First-principles data

With LAK, we obtain for SrHfSb2S2 [P4mm] (remark: doubtful: it includes the strain energy of another functional's geometry) a formation energy of -1.1 eV/atom.

With r2SCAN, we obtain for rhombohedral Cu4CsAs2 [#166] a spin polarisation of the current, negative for the minority spin of 0.0 %.

Calculations on trigonal Rb3BrI2 [#164] with MACE-MPA-0 (machine-learned potential) yield a shear modulus (Hill average) of 4.95 GPa, a Young's modulus (Hill average) of 12.81 GPa, an elastic constant C11 of 16.45 GPa, an elastic constant C12 of 6.38 GPa, an elastic constant C13 of 8.23 GPa and an elastic constant C33 of 15.26 GPa.

With r2SCAN, we obtain for rhombohedral Rb4O6 [#161] a density of 3.72 g/cm³, an energy above competing phases of -7 meV/atom, a cohesive energy of 3.02 eV/atom and a states at Fermi level of 0.48 per eV per atom. As measured, Rb4O6 (I-43d) has a density of 3.53 g/cm³ (273 K).

With PET-OMat-S (machine-learned potential), we obtain for rhombohedral ordered SrS0.25Se0.75 [#166] (-1% [11-20] uniaxial strain) a volume of 30 Å³/atom.

Calculations on tetragonal SnAg [#141] with PET-OMAD-S (machine-learned potential) yield a lowest optical phonon at the zone centre (negative if imaginary) of 31.71 cm⁻¹.

Calculations on cubic TiF2 [#225] with CHGNet 0.3.0 (machine-learned potential) yield a lowest optical phonon at the zone centre (negative if imaginary) of 203.8 cm⁻¹.

Calculations on arsenopyrite-type RuSbS with r2SCAN yield a density of 7.63 g/cm³, an energy above competing phases of -40 meV/atom and a cohesive energy of 4.47 eV/atom. Measurements on it find a density of 7.76 g/cm³ (arsenopyrite type, 298 K, X-ray density).